Simulation summary

CaAl2O(BO3)2 (R-3c) by r2SCAN -> CV at 50 K 24 J/(mol K), CV at 100 K 71 J/(mol K), CV at 200 K 138 J/(mol K), CV at 298 K 182 J/(mol K), CV at 600 K 250 J/(mol K), CV at 1000 K 278 J/(mol K)
La6NbO12 (R-3, no. 148) by r2SCAN -> CV at 50 K 87 J/(mol K), CV at 100 K 207 J/(mol K), CV at 200 K 350 J/(mol K), CV at 298 K 407 J/(mol K), CV at 600 K 456 J/(mol K), CV at 1000 K 467 J/(mol K)
Rb2S2 (P-62m) by r²SCAN+rVV10 -> CV at 50 K 49.6 J/(mol K), CV at 100 K 76.0 J/(mol K), CV at 200 K 90.4 J/(mol K), CV at 298 K 94.8 J/(mol K), CV at 600 K 98.4 J/(mol K), CV at 1000 K 99.2 J/(mol K)
CaSb4Te7 (P-3m1, no. 164) by r²SCAN+rVV10 -> CV at 50 K 169 J/(mol K), CV at 100 K 252 J/(mol K), CV at 200 K 286 J/(mol K), CV at 298 K 293 J/(mol K), CV at 600 K 298 J/(mol K), CV at 1000 K 299 J/(mol K)
KZn(CO3)F (P-6c2, no. 188) by r2SCAN -> CV at 50 K 29.4 J/(mol K), CV at 100 K 69.3 J/(mol K), CV at 200 K 107.1 J/(mol K), CV at 298 K 124.6 J/(mol K), CV at 600 K 151.9 J/(mol K), CV at 1000 K 164.5 J/(mol K)
Cs2SnS3 (C2/m, no. 12) by r²SCAN+rVV10 -> CV at 50 K 73.8 J/(mol K), CV at 100 K 106.8 J/(mol K), CV at 200 K 132.6 J/(mol K), CV at 298 K 141.0 J/(mol K), CV at 600 K 147.6 J/(mol K), CV at 1000 K 148.8 J/(mol K)
Si-III by r2SCAN -> CV at 50 K 2.6 J/(mol K), CV at 100 K 8.1 J/(mol K), CV at 200 K 16.4 J/(mol K), CV at 298 K 20.3 J/(mol K), CV at 600 K 23.6 J/(mol K), CV at 1000 K 24.4 J/(mol K); vs expt.: Si (Fd-3m): heat capacity 19.7 J/(mol K) (298 K)
brannerite-type ZnV2O6 by r2SCAN -> CV at 50 K 26.1 J/(mol K), CV at 100 K 70.2 J/(mol K), CV at 200 K 130.5 J/(mol K), CV at 298 K 163.8 J/(mol K), CV at 600 K 203.4 J/(mol K), CV at 1000 K 216.0 J/(mol K)
Mn2TiS4 (Imma, no. 74) by r2SCAN -> CV at 50 K 37.8 J/(mol K), CV at 100 K 93.1 J/(mol K), CV at 200 K 144.2 J/(mol K), CV at 298 K 159.6 J/(mol K), CV at 600 K 170.8 J/(mol K), CV at 1000 K 172.9 J/(mol K)
Ba6PdSe5 (C2/m, no. 12) by r²SCAN+rVV10 -> CV at 50 K 172 J/(mol K), CV at 100 K 256 J/(mol K), CV at 200 K 287 J/(mol K), CV at 298 K 294 J/(mol K), CV at 600 K 298 J/(mol K), CV at 1000 K 299 J/(mol K)
CoMoO3(SeO3)·H2O (P-1, no. 2) by r²SCAN+U -> CV at 50 K 34 J/(mol K), CV at 100 K 86 J/(mol K), CV at 200 K 158 J/(mol K), CV at 298 K 199 J/(mol K), CV at 600 K 252 J/(mol K), CV at 1000 K 272 J/(mol K)
Co2P2O7 (P2_1/c, no. 14) by r²SCAN+U -> CV at 50 K 28 J/(mol K), CV at 100 K 75 J/(mol K), CV at 200 K 141 J/(mol K), CV at 298 K 182 J/(mol K), CV at 600 K 238 J/(mol K), CV at 1000 K 258 J/(mol K)
Ba2CuWO6 (I4/mmm, no. 139) by r2SCAN -> CV at 50 K 46 J/(mol K), CV at 100 K 104 J/(mol K), CV at 200 K 171 J/(mol K), CV at 298 K 203 J/(mol K), CV at 600 K 235 J/(mol K), CV at 1000 K 244 J/(mol K)
Ca2MnAs2 (Cmc2_1, no. 36) by r2SCAN -> CV at 50 K 35.5 J/(mol K), CV at 100 K 81.5 J/(mol K), CV at 200 K 111.0 J/(mol K), CV at 298 K 118.0 J/(mol K), CV at 600 K 123.0 J/(mol K), CV at 1000 K 124.0 J/(mol K)
CaTeO4 (Pbcn, no. 60) by r2SCAN -> CV at 50 K 15.6 J/(mol K), CV at 100 K 44.4 J/(mol K), CV at 200 K 87.0 J/(mol K), CV at 298 K 111.0 J/(mol K), CV at 600 K 137.4 J/(mol K), CV at 1000 K 144.6 J/(mol K)
HfP2 (Pnma, no. 62) by r2SCAN -> CV at 50 K 11.7 J/(mol K), CV at 100 K 33.6 J/(mol K), CV at 200 K 58.2 J/(mol K), CV at 298 K 66.6 J/(mol K), CV at 600 K 72.6 J/(mol K), CV at 1000 K 74.1 J/(mol K)